Calculated properties

At the PBEsol level, cubic MnPd$_2$In in Fm$\bar{3}$m, #225 ((001) in-plane biaxial strain of -1.5%) shows a volume per atom of 15.7 Å³/atom. According to r2SCAN, monoclinic Zr$_2$TaC$_2$ in C2/c, #15 (remark: without LO-TO splitting) has a maximum zone-center phonon frequency (no LO-TO splitting) of 655 cm^-1. According to r2SCAN, the point defect Vac$_{Mn}$ (q = 0) (next to 2 Fe and 10 Mn) in cubic Mn$_7$Fe in Fm$\bar{3}$m, #225 (supercell of 32 atoms) has a DOS near E$_F$ (about ±0.4 eV) of 0.806 states/eV per atom, a spin polarization near the Fermi level of -58.19 % and a maximum spin magnetic moment on a single atom of 3.910 μB. According to r2SCAN, monoclinic ordered Sc$_2$Te$_{0.5}$Se$_{2.5}$ in C2, #5 has a volume per atom of 25.4 Å³/atom. According to r2SCAN, orthorhombic ordered Cd$_{0.5}$Zn$_{0.5}$S in Pna2$_1$, #33 has a G-modulus of 24.4 GPa, an elastic modulus of 65.5 GPa, a Poisson's ratio of 0.34, a ρ of 4.51 g/cm^3, a K of 68.7 GPa and a universal elastic anisotropy index of 0.19. At the r2SCAN level, orthorhombic Y$_3$Ag$_2$Al$_9$ in Immm, #71 shows a R(450 nm) of 59 %, a R(550 nm) of 60 %, a R(633 nm) of 60 % and a R(650 nm) of 59 %. According to r2SCAN, Ca3Zn2O5 in Pbam has a ρ of 4.17 g/cm^3, a ΔE vs. competing phases of 65 meV atom⁻¹ and a cohesive energy E$_c$ of 4.86 eV/atom. According to r2SCAN+SOC, monoclinic MgSb$_2$Se$_4$ in C2/m, #12 (remark: The undoped crystal's own electrons and holes change the coefficient by 10 μV/K or more up to 10¹⁸ per cm³ at 900 K, and the second set's often at heavier doping and lower temperature too. Those values hang on the gap, and on giving electrons and holes the same relaxation time. r2SCAN usually makes a gap too narrow. HSE06 gives these bands a gap of 1.21 eV) has an intrinsic carrier density at 600 K of 4.6e+15 per cm³ and an intrinsic carrier density at 900 K of 1.8e+17 per cm³. At the r2SCAN level, Chevrel-phase CeMo$_6$Se$_8$ shows an average Bader charge of Ce of 1.85 e, an average Bader charge of Mo of 0.82 e and an average Bader charge of Se of -0.85 e. According to r2SCAN, orthorhombic ordered Sc$_{0.8}$Al$_{0.2}$N in Immm, #71 (remark: without LO-TO splitting) has a maximum zone-center phonon frequency (no LO-TO splitting) of 710 cm^-1. According to r2SCAN, Sr3Au2P4 in C2/m (remark: elastically unstable) has a ρ of 6.37 g/cm^3. According to r2SCAN, Tl2TeO3 in P21/c has a ΔE$_f$ of -0.99 eV/atom.